Crystal, Space group, Theory, Remark, Result
NiPd3InSn, P3m1, r2SCAN meta-GGA, -, unit cell volume (6 atoms) 96.88 Å³
tetragonal AgCu, "P4/mmm, #123", EAM (force field), doubtful: it relaxed to a cell whose proportions differ from the given one's by over 8%, unit cell volume (2 atoms) 29.26 Å³
trigonal In3AlNSb3, "P3m1, #156", MACE-MPA-0 (machine-learned potential), -, unit cell volume (Z = 1) 233.9 Å³; volume per atom 29.24 Å³
cubic ZrCoBi, "F-43m, #216", r2SCAN meta-GGA, -, unit cell volume (12 atoms) 236.5 Å³